Simulation summary

Q: What does r²SCAN give for TlSCN (Pbcm)?
A: The E<sub>f</sub> is -0.01 eV/atom.
Measurements on it find a formation enthalpy of 6.8 kcal/mol (single crystal, 298 K).